Calculated properties

When LaYCuSi3 (space group Fmmm) is calculated with r²SCAN, the average partial charge on lanthanum by Bader partitioning is 1.41 e, the average partial charge on yttrium by Bader partitioning is 1.68 e, the average partial charge on copper by Bader partitioning is -0.75 e and the average partial charge on silicon by Bader partitioning is -0.78 e.
When BaSr2AlO (space group P4/mmm) is calculated with r2SCAN+rVV10, the average partial charge on barium by Bader partitioning is 1.07 e, the average partial charge on strontium by Bader partitioning is 1.29 e, the average partial charge on aluminum by Bader partitioning is -2.11 e and the average partial charge on oxygen by Bader partitioning is -1.54 e.
When Ca3LaTi4O12 (space group Pm) is calculated with r2SCAN+U, the average partial charge on calcium by Bader partitioning is 1.61 e, the average partial charge on lanthanum by Bader partitioning is 2.13 e, the average partial charge on titanium by Bader partitioning is 2.30 e and the average partial charge on oxygen by Bader partitioning is -1.35 e.
When Ru2CrSi (space group Fm-3m) is calculated with r²SCAN, the average partial charge on ruthenium by Bader partitioning is -0.72 e, the average partial charge on chromium by Bader partitioning is 0.97 e and the average partial charge on silicon by Bader partitioning is 0.46 e.
We ran r²SCAN on V14WRu (space group Cmmm) and found that its average partial charge on vanadium by Bader partitioning is 0.20 e, its average partial charge on tungsten by Bader partitioning is -1.16 e and its average partial charge on ruthenium by Bader partitioning is -1.67 e.
We ran r²SCAN on LaScMg6 (space group P4/mmm) and found that its average partial charge on lanthanum by Bader partitioning is 0.68 e, its average partial charge on scandium by Bader partitioning is 0.61 e and its average partial charge on magnesium by Bader partitioning is -0.21 e.
We ran r²SCAN on Li2ZrGeS4 (space group P2/m) and found that its average partial charge on lithium by Bader partitioning is 0.91 e, its average partial charge on zirconium by Bader partitioning is 2.16 e, its average partial charge on germanium by Bader partitioning is 0.97 e and its average partial charge on sulfur by Bader partitioning is -1.24 e.
We ran r2SCAN+rVV10 on Na3Pb2PaSe6 (space group C2/m) and found that its average partial charge on sodium by Bader partitioning is 0.86 e, its average partial charge on lead by Bader partitioning is 0.96 e, its average partial charge on protactinium by Bader partitioning is 2.17 e and its average partial charge on selenium by Bader partitioning is -1.11 e.
When Ba4Ir3Ag (space group Pm) is calculated with r²SCAN, the average partial charge on barium by Bader partitioning is 1.15 e, the average partial charge on iridium by Bader partitioning is -1.29 e and the average partial charge on silver by Bader partitioning is -0.75 e.
We ran r²SCAN on Hf2Zn2Ga (space group Cmmm) and found that its average partial charge on hafnium by Bader partitioning is 1.15 e, its average partial charge on zinc by Bader partitioning is -0.73 e and its average partial charge on gallium by Bader partitioning is -0.83 e.
We ran r²SCAN on La2Ni4Ge3Sb (space group P-4m2) and found that its average partial charge on lanthanum by Bader partitioning is 1.54 e, its average partial charge on nickel by Bader partitioning is -0.42 e, its average partial charge on germanium by Bader partitioning is -0.42 e and its average partial charge on antimony by Bader partitioning is -0.16 e.
We ran r2SCAN+rVV10 on C14H9BrN4O (space group C2/m) and found that its average partial charge on carbon by Bader partitioning is 0.33 e, its average partial charge on hydrogen by Bader partitioning is 0.09 e, its average partial charge on oxygen by Bader partitioning is -1.20 e, its average partial charge on nitrogen by Bader partitioning is -1.04 e and its average partial charge on bromine by Bader partitioning is -0.01 e.
We ran r2SCAN+rVV10 on RbKSiTeS2 (space group C2/m) and found that its average partial charge on rubidium by Bader partitioning is 0.81 e, its average partial charge on potassium by Bader partitioning is 0.83 e, its average partial charge on silicon by Bader partitioning is 2.24 e, its average partial charge on tellurium by Bader partitioning is -1.00 e and its average partial charge on sulfur by Bader partitioning is -1.44 e.
When CsFe(SO4)2 (space group P-3) is calculated with r2SCAN+U, the average partial charge on cesium by Bader partitioning is 0.93 e, the average partial charge on iron by Bader partitioning is 2.08 e, the average partial charge on sulfur by Bader partitioning is 4.11 e and the average partial charge on oxygen by Bader partitioning is -1.40 e.
When ScHf3 (space group P6_3/mmc) is calculated with r²SCAN, the average partial charge on scandium by Bader partitioning is 1.27 e and the average partial charge on hafnium by Bader partitioning is -0.42 e.
When Ca2EuIrO6 (space group R-3) is calculated with r²SCAN, the average partial charge on calcium by Bader partitioning is 1.60 e, the average partial charge on europium by Bader partitioning is 1.95 e, the average partial charge on iridium by Bader partitioning is 2.10 e and the average partial charge on oxygen by Bader partitioning is -1.21 e.
We ran r²SCAN on SrAuGa (space group P6_3/mmc) and found that its average partial charge on strontium by Bader partitioning is 1.42 e, its average partial charge on gold by Bader partitioning is -1.33 e and its average partial charge on gallium by Bader partitioning is -0.09 e.
We ran r2SCAN+rVV10 on C30H28N2NiS4 (space group P-1) and found that its average partial charge on nitrogen by Bader partitioning is -1.26 e, its average partial charge on hydrogen by Bader partitioning is 0.05 e, its average partial charge on nickel by Bader partitioning is 0.56 e, its average partial charge on carbon by Bader partitioning is 0.03 e and its average partial charge on sulfur by Bader partitioning is -0.09 e.
We ran r²SCAN on Rb3MnH6 (space group Fm-3m) and found that its average partial charge on rubidium by Bader partitioning is 0.79 e, its average partial charge on manganese by Bader partitioning is 1.02 e and its average partial charge on hydrogen by Bader partitioning is -0.56 e.
We ran r²SCAN on LiCaPO4 (space group P31c) and found that its average partial charge on lithium by Bader partitioning is 0.90 e, its average partial charge on calcium by Bader partitioning is 1.65 e, its average partial charge on phosphorus by Bader partitioning is 3.87 e and its average partial charge on oxygen by Bader partitioning is -1.61 e.
When K2CaZr(C2O4)4·8H2O (space group I-4) is calculated with r2SCAN+rVV10, the average partial charge on potassium by Bader partitioning is 0.89 e, the average partial charge on calcium by Bader partitioning is 1.66 e, the average partial charge on zirconium by Bader partitioning is 2.74 e, the average partial charge on hydrogen by Bader partitioning is 0.62 e, the average partial charge on carbon by Bader partitioning is 1.75 e and the average partial charge on oxygen by Bader partitioning is -1.26 e.
When Er3ONS2 (space group C2/m) is calculated with r²SCAN, the average partial charge on erbium by Bader partitioning is 2.01 e, the average partial charge on oxygen by Bader partitioning is -1.41 e, the average partial charge on nitrogen by Bader partitioning is -1.81 e and the average partial charge on sulfur by Bader partitioning is -1.40 e.
When Na4NiCr3Se8 (space group R-3m) is calculated with r²SCAN, the average partial charge on sodium by Bader partitioning is 0.85 e, the average partial charge on nickel by Bader partitioning is 0.68 e, the average partial charge on chromium by Bader partitioning is 1.29 e and the average partial charge on selenium by Bader partitioning is -0.99 e.
We ran r²SCAN on LaYS2 (space group R-3m) and found that its average partial charge on lanthanum by Bader partitioning is 1.47 e, its average partial charge on yttrium by Bader partitioning is 1.81 e and its average partial charge on sulfur by Bader partitioning is -1.64 e.
When SrNiP (space group P2_13) is calculated with r²SCAN, the average partial charge on strontium by Bader partitioning is 1.35 e, the average partial charge on nickel by Bader partitioning is -0.25 e and the average partial charge on phosphorus by Bader partitioning is -1.10 e.
We ran r²SCAN on Ta3V3C (space group Fd-3m) and found that its average partial charge on tantalum by Bader partitioning is 0.71 e, its average partial charge on vanadium by Bader partitioning is -0.01 e and its average partial charge on carbon by Bader partitioning is -2.10 e.
When Tl2MgCoF6 (space group Fm-3m) is calculated with r2SCAN+U, the average partial charge on thallium by Bader partitioning is 0.88 e, the average partial charge on magnesium by Bader partitioning is 1.80 e, the average partial charge on cobalt by Bader partitioning is 1.55 e and the average partial charge on fluorine by Bader partitioning is -0.85 e.
When Ag3GeF8 (space group C222) is calculated with r²SCAN, the average partial charge on silver by Bader partitioning is 0.98 e, the average partial charge on germanium by Bader partitioning is 2.78 e and the average partial charge on fluorine by Bader partitioning is -0.72 e.
We ran r2SCAN+U+rVV10 on Rb2CuVBr6 (space group P-3m1) and found that its average partial charge on rubidium by Bader partitioning is 0.87 e, its average partial charge on copper by Bader partitioning is 0.62 e, its average partial charge on vanadium by Bader partitioning is 1.60 e and its average partial charge on bromine by Bader partitioning is -0.66 e.
When SrMgTe2 (space group Pnma) is calculated with r2SCAN+rVV10, the average partial charge on strontium by Bader partitioning is 1.48 e, the average partial charge on magnesium by Bader partitioning is 1.61 e and the average partial charge on tellurium by Bader partitioning is -1.55 e.
When NiInNbSe3 (space group P2_1/m) is calculated with r²SCAN, the average partial charge on nickel by Bader partitioning is 0.17 e, the average partial charge on indium by Bader partitioning is 0.65 e, the average partial charge on niobium by Bader partitioning is 1.60 e and the average partial charge on selenium by Bader partitioning is -0.81 e.
When C26H16N2S2 (space group P-1) is calculated with r2SCAN+rVV10, the average partial charge on carbon by Bader partitioning is 0.04 e, the average partial charge on hydrogen by Bader partitioning is 0.06 e, the average partial charge on nitrogen by Bader partitioning is -1.29 e and the average partial charge on sulfur by Bader partitioning is 0.22 e.